Calculated properties

Within DFT-PBEsol, ZnIn2GeN4 [I-42m] is found to have a unit-cell volume of 213.0 Å³, a number of formula units Z of 2 and a volume per atom of 13.31 Å³.
KBa2As5 [Cmc2_1] was studied in r²SCAN+rVV10, where its unit cell volume equals 956.8 Å³ and its number of formula units Z equals 4.
Within SevenNet-l3i5 (machine-learned potential), TiTe3Se [Ama2] is found to have a conventional cell volume (20 atoms) of 588.0 Å³.
ReSTe [R3m] was studied in DFT (LDA), where its unit cell volume (hexagonal axes) equals 175.7 Å³, its number of atoms in the cell equals 9 and its volume per atom equals 19.52 Å³.
BaWF6 [R-3m] was studied in optB88-vdW (remark: doubtful: it relaxed to a cell whose proportions differ from the given one's by over 8%), where its unit cell volume (hexagonal axes) equals 365.3 Å³ and its number of formula units Z equals 3.
Within DFT-r2SCAN, W10Ge10Si9 [I4/mmm] is found to have a unit cell volume (Z = 2) of 868.3 Å³.
Within DFT-PBEsol, BeGeSb2 [I-42d] is found to have a unit cell volume of 398.8 Å³ and a number of formula units Z of 4.
Within mBEEF, Li3VO4 [P-43m] is found to have a cell volume (8 atoms) of 83.18 Å³ and a volume per atom of 10.40 Å³.
Within DFT-r2SCAN, Cs2KYH6 [P2_1] is found to have a volume of the conventional unit cell of 419.2 Å³ and a number of formula units Z of 2.
Within DFT-PBEsol, GdAu6Si2 [P4/mmm] is found to have a unit cell volume (Z = 1) of 158.8 Å³ and a volume per atom of 17.65 Å³.
Within MACE-MPA-0 (machine-learned potential), Fe3Pt4Ni2 [C2/m] is found to have a cell volume V of 244.7 Å³ and a number of atoms in the cell of 18.
Ti2TaVO8 [P1] was studied in SevenNet-l3i5 (machine-learned potential), where its unit cell volume equals 134.1 Å³, its number of atoms in the cell equals 12 and its volume per atom equals 11.17 Å³.